Crystal  Space group  observed  Functional  Remark  Enthalpy of formation [eV atom⁻¹]
LaPtP  I4$_{1}$md  -  HSE06 hybrid DFT  -  -1.59
NbTiSiGe$_{3}$  C2  -  HSE06 hybrid DFT  doubtful: it includes the strain energy of another functional's geometry  -0.45
B2 TiAl  Pm-3m  TiAl (P4/mmm): formation enthalpy = -17.4 kcal/mol (298 K)  DFT (PBEsol)  -  -0.27
BeCdSn$_{2}$P$_{4}$  I-4  -  r²SCANh  -  -0.22
Ni$_{6}$AgAuZn$_{4}$  I4/mmm  -  PET-OMat-S (machine-learned potential)  -  -0.12
Au$_{8}$Zn$_{2}$Sn  C2/m  -  r2SCAN meta-GGA  -  -0.07
V2Ru2Pt3Au  Fmmm  -  r2SCAN meta-GGA  doubtful  -0.29
Ag$_{2}$AuSiTe$_{4}$  I-42m  -  r²SCAN+rVV10  -  -0.03
Fe$_{3}$Ni$_{3}$Pd$_{2}$  Pmmm  -  r2SCAN meta-GGA  -  -0.09
Zr$_{4}$AlN$_{2}$  P6$_{3}$/mmc  -  DFT (PBEsol)  -  -1.25
NiCuIn  Imma  -  DFT-LDA  doubtful: it includes the strain energy of another functional's geometry  0.15
LaBi$_{2}$O$_{4}$I  P4/mmm  -  MACE-MPA-0 (machine-learned potential)  -  -2.07